First-principles data

When CSi9 [I-4] is calculated with B1WC, the computed energy gap is 1.48 eV.
When RbB3H8 [Cmcm] is calculated with HSE06, the computed energy gap is 7.12 eV.
When Sr2PbCl6 [P42/mnm] is calculated with HSE06, the computed energy gap is 5.58 eV.
We ran HSE06 on LaAuInGa2 [Imm2] and found that its computed energy gap is 0.00 eV.
When MgCd2SeTe2 [Cm] (P = 8 GPa) is calculated with DD-r²SCANH, the computed energy gap is 2.71 eV.
When BaRhCoAs2 [I-4m2] is calculated with r2SCAN, the computed energy gap is 0.00 eV.
We ran r2SCAN on NiCuAu [C2/m] and found that its computed energy gap is 0.00 eV.
When InVO4 [I41/a] is calculated with PBEsol, the computed energy gap is 1.63 eV.